LDA run on Sr2MgBr6 (C2/m) (remark: doubtful: it includes the strain energy of another functional's geometry) finished: formation energy per atom = -2.2 eV per atom
mTASK run on Fe2GeSi (110) surface (P4/mmm), slab thickness = 5.9 Å (remark: doubtful) finished: electron work function = 3.9 eV
HSE06 + spin-orbit coupling run on C6H12Li2O12S2 (P-1), electron transport (remark: The electrons are so heavy that they may hop rather than move in bands, which the calculation assumes) finished: S (900 K, doping 1e+18 cm⁻³) = -753 uV/K, S (900 K, doping 1e+19 cm⁻³) = -554 uV/K, S (900 K, doping 1e+20 cm⁻³) = -355 uV/K, S (900 K, doping 1e+21 cm⁻³) = -145 uV/K
r²SCAN+U run on ZnNiPdF6 (P-31c) finished: formation energy per atom = -2.1 eV per atom
r²SCAN+rVV10 run on LiAgCaBr4 (Imma) finished: n-type DOS effective mass = 0.35 mₑ, effective density of states in the conduction band at 300 K = 5.2e+18 cm⁻³, energy offset of the second conduction band from the first = 0.91 eV, hole effective mass = 2.2 mₑ, valence band DOS mass = 2.6 mₑ, NV (300 K) = 1e+20 cm⁻³
SevenNet-0 (machine-learned potential) run on BaAuCdGe2 (I-4m2) finished: formation energy per atom = -0.5 eV per atom
r²SCAN run on BaSn2O3 (Pnn2) finished: formation energy per atom = -2.0 eV per atom
GGA-PBEsol run on Hf3Ti2Ge3 (P63/mcm) finished: density = 10.25 g/cm3, decomposition energy ΔEd (compound minus competing phases) = -24 meV/atom, density of states at the Fermi energy = 0.44 per eV per atom
r²SCAN run on HfPtCu (Cmcm) finished: Re(ε) at 633 nm = -2.9, ε2 at 633 nm = 14
r²SCAN+rVV10 run on Cs3YAc2S6 (C2/m) finished: number of electrons in occupied 3p states per S atom = 4.9, occupied S 3p band center relative to the valence band maximum = -0.93 eV
r²SCAN run on BaAuSn3 (I4mm) finished: calculated energy gap = 0.0 eV
r²SCAN run on Sr2Ag2Sn (001) surface (C2/c), terminated by half a layer of Sn, with Sr beneath finished: azimuthally averaged tensile surface stress = 0.7 N/m